First-principles data

Li(110) (Im-3m)/Rh(111) (Fm-3m) stack, lattice match 4 / r2SCAN+rVV10 / ideal work of separation (W_sep) 2.71 J/m² / shortest interfacial contact distance 2.46 Å / work function of Li minus that of Rh -1.91 eV
MgNb3Ru4 [I4/mmm] / r2SCAN / Eliashberg coupling constant λ 0.66 / proportion of the total e-ph coupling strength λ carried by the three lowest-lying branches 44 % / superconducting critical temperature Tc 3.9 K / anisotropic superconducting transition temperature 4.5 K / Tc (McMillan) 4.2 K / Allen–Dynes Tc 4.3 K
InGaO₃(0001) (P6₃/mmc)/SrNb₂O₆(101) (P2₁/c) heterojunction / r2SCAN+rVV10 with HSE06 band edges / band offset VBM(InGaO₃) − VBM(SrNb₂O₆) 0.206 eV / band offset CBM(InGaO₃) − CBM(SrNb₂O₆) -1.01 eV
tetragonal ordered ZnSe₀.₂S₀.₈ [I-4m2], n-type carriers / HSE06 with spin–orbit coupling / 300 K Seebeck coefficient when doped to 1e+18 carriers per cubic centimeter -281 μV K⁻¹ / 300 K Seebeck coefficient when doped to 1e+19 carriers per cubic centimeter -112 μV K⁻¹ / 300 K Seebeck coefficient when doped to 1e+20 carriers per cubic centimeter -30 μV K⁻¹